When Y2WCrC3 (Cm) is calculated with r²SCAN, the average QTAIM atomic volume of Y is 14.6 Å^3, the average QTAIM atomic volume of W is 17.3 Å^3, the average QTAIM atomic volume of Cr is 10.9 Å^3 and the average QTAIM atomic volume of C is 14.2 Å^3.